rVV10 gives a sheet of In2Te3 (two layers, turned 180°, Te over Te) a N(E) within ~0.2 eV of E<sub>F</sub> of 0.467 states/eV per atom.

PET-MAD-S 1.6+D3(BJ) (machine-learned potential) predicts that B<sub>2</sub>NP (space group P-6m2, #187) has a bulk modulus K of 97 GPa.

r2SCAN meta-GGA predicts that the Lu-Pt-Zn compound LuPt<sub>2</sub>Zn (space group Fm-3m, #225) has a density of 15.35 g/cm³, a cohesive energy E<sub>c</sub> of 5.23 eV atom⁻¹ and an electronic DOS g(E<sub>F</sub>) of 0.45 per eV per atom.

r²SCAN+U predicts that the nickel technetium oxide NiTcO<sub>3</sub> (space group R32, #155) has a μ<sub>0M</sub> of 0.00 T and an energetic preference for ferromagnetism over the lowest-lying alternative ordering of -159 meV per magnetic atom.

r²SCAN+D3(BJ) predicts that a 2D sheet of ordered W<sub>0.5</sub>Mo<sub>0.5</sub>S<sub>0.5</sub>Se<sub>1.5</sub> (space group Pmn2<sub>1</sub>, #31) (2-layer stack) has a cleavage energy of 0.48 J m⁻².

linear response in PBEsol gives La<sub>3</sub>SbN (space group Pm-3m, #221) an EPC constant λ of 0.95.

r2SCAN meta-GGA gives the Sr-La-Ni compound Sr<sub>2</sub>LaNi (space group P-3m1, #164) a density of 3.85 g/cm³, a cohesive energy E<sub>c</sub> of 3.17 eV atom⁻¹ and an electronic DOS g(E<sub>F</sub>) of 0.73 per eV per atom.

r2SCAN meta-GGA gives 2H-NbLiS<sub>2</sub> (space group P6<sub>3</sub>/mmc, #194) a density of 4.29 g/cm³, an energy above the convex hull of competing phases of -61 meV atom⁻¹ and a cohesive energy E<sub>c</sub> of 4.98 eV atom⁻¹.